DFT results

Task: estimate the r2SCAN+rVV10 result for the ZrPt₃ (101̄2) surface in No. 194.
Answer: WF 4.64 eV

Task: estimate the BSE on r2SCAN result for Sr2GaGeP in P21/m.
Answer: linear dichroism at the P 1s absorption edge 0.20 Mb and BSE core-exciton binding energy of the first P K-edge peak -1.2 eV